We ran HSEsol on barium magnesium tetrafluoride (Cmc2_1, no. 36) and found that its cell volume is 341.0 Å³ and its number of formula units Z is 4.